DFT results

| compound | space group | functional | remark | result |
|---|---|---|---|---|
| ScSCl | Pmmn | DFT-LDA | - | unit-cell volume (6 atoms) 128.4 Å³ |
| RhAuIn4 | P4/mmm | r2SCAN meta-GGA | - | unit-cell volume 133.6 Å³; number of formula units Z 1; volume per atom 22.27 Å³ |
| La7Ti4OsO21 | P-3c1 | r²SCAN+U | - | unit-cell volume (66 atoms) 827.6 Å³; volume per atom 12.54 Å³ |
| In4GaN5 | R-3m | AM05 | - | unit-cell volume (hexagonal axes) 357.2 Å³; number of formula units Z 3 |
| lanthanum digermanide (LaGe2) | P6/mmm | MACE-MPA-0 (machine-learned potential) | - | unit-cell volume (3 atoms) 73.27 Å³; volume per atom 24.42 Å³ |
| LaAg2Al2 | Fmmm | HSE06 hybrid DFT | - | unit-cell volume (Z = 4) 434.1 Å³ |
| ordered InSe0.25S0.75 | Cm | rVV10 | - | unit-cell volume (16 atoms) 453.7 Å³ |
| LaIn3 | Pm-3m | DFT-LDA | - | unit-cell volume (Z = 1) 100.6 Å³ |
| Ba2LaAg6 | P6/mmm | r2SCAN meta-GGA | - | unit-cell volume (Z = 1) 250.2 Å³ |
| LaAsP | P21/c | r2SCAN meta-GGA | - | unit-cell volume (12 atoms) 290.8 Å³ |
| K2AgNbS4 | Fddd | revPBE | - | unit-cell volume 1987 Å³; number of atoms in the cell 64; volume per atom 31.04 Å³ |
| tricesium arsenide (Cs3As) | P63cm | vdW-DF3-opt2 | - | unit-cell volume (Z = 6) 1093 Å³ |
| Ti5Ta | Cmmm | DFT (PBEsol) | - | unit-cell volume (12 atoms) 199.9 Å³ |
| Fe7Pd | Im-3m | HSE06 hybrid DFT | - | unit-cell volume 203.8 Å³; number of formula units Z 2; volume per atom 12.74 Å³ |
| Ga2Se3 | Pbcn | DFT (PBEsol) | - | unit-cell volume (Z = 4) 412.9 Å³ |
| PtPuBr6 | C2/m | r²SCAN+rVV10 | - | unit-cell volume (Z = 2) 498.2 Å³ |
| Cr3Si-type V3Ge | - | MS2 | - | unit-cell volume (Z = 2) 105.9 Å³ |
| HfPd2 | I4/mmm | BEEF-vdW | - | unit-cell volume 104.4 Å³; number of formula units Z 2 |
| CuTa | Pm-3m | revPBE | - | unit-cell volume 30.93 Å³; number of formula units Z 1 |
| V3Ru | Fm-3m | r2SCAN meta-GGA | - | unit-cell volume (Z = 4) 210.1 Å³ |
| rhombohedral bismuth iron oxide | - | SevenNet-l3i5 (machine-learned potential) | not the ground state | unit-cell volume (hexagonal axes, Z = 6) 388.1 Å³ |
| BAlNP | Pmc21 | MACE-MPA-0 (machine-learned potential) | - | unit-cell volume 95.90 Å³; number of atoms in the cell 8 |
| CaScAu2Pb2 | P-3m1 | r2SCAN meta-GGA | - | unit-cell volume (Z = 1) 146.2 Å³; volume per atom 24.37 Å³ |
| Co3Ni | I4/mmm | MEAM (force field) | - | unit-cell volume 176.4 Å³; number of formula units Z 4 |
| BeHf4N5 | R3m | r2SCAN meta-GGA | - | unit-cell volume (hexagonal axes) 336.3 Å³; number of formula units Z 3 |
| B1 calcium monotelluride | - | OFR2 | - | unit-cell volume (Z = 4) 250.9 Å³ |
| TiCr2Ir3 | P2/c | r2SCAN meta-GGA | - | unit-cell volume (Z = 2) 168.7 Å³; volume per atom 14.06 Å³ |
| Co2WGe2 | I4/mmm | PET-OMat-S (machine-learned potential) | - | unit-cell volume 136.2 Å³; number of formula units Z 2 |
| Mg4Cu20CdZn15 | R-3m | r2SCAN meta-GGA | - | unit-cell volume (hexagonal axes) 1565 Å³; number of formula units Z 3 |
| Rb2SrB3CN2 | C2 | DFT (PBEsol) | - | unit-cell volume 464.4 Å³; number of formula units Z 2 |
| Sr2NiPt3SiGe3 | P-4m2 | MACE-MPA-0 (machine-learned potential) | - | unit-cell volume 193.1 Å³; number of atoms in the cell 10 |
| Ca2AuAg | Fm-3m | PET-OMAD-S (machine-learned potential) | - | unit-cell volume (16 atoms) 372.9 Å³ |